Calculated properties

Formula, Space group, Functional, Remark, Result
NaCrSi2O6, C2/c, r2SCAN+U shifted to the HSE06 gap, -, optical absorption edge at 1 μm⁻¹ (direct transitions only) 5.00 eV; computed excess of the optical onset over the energy gap 0.16 eV; optical absorption edge at 10 μm⁻¹ (direct transitions only) 6.70 eV; direct absorption coefficient at 589 nm 0.00 per μm; ideal solar cell efficiency for a 0.5 μm thick absorber with direct absorption only 0.0 %
Hf₀.₅₄Sc₀.₂₅La₀.₂₁O₁.₇₇ glass, -, r2SCAN+rVV10, a learned potential made the glass, "glass-limit thermal conductivity at 300 K from Cahill's formula 0.89 W/(m·K); κ_min (Cahill-Pohl, high-T limit) 0.99 W/(m·K); speed of sound (longitudinal) 4.90 km/s; transverse acoustic velocity 2.49 km/s"
DyGaO₃, "R3m, #160", DFT-HSE06, 4f levels left out, computed band gap 4.55 eV
ScNb2Mn3, P4/mmm, DFT-r2SCAN, -, optical reflectivity R at 450 nm 42 %; optical reflectivity R at 550 nm 49 %; optical reflectivity R at 633 nm 52 %; optical reflectivity R at 650 nm 52 %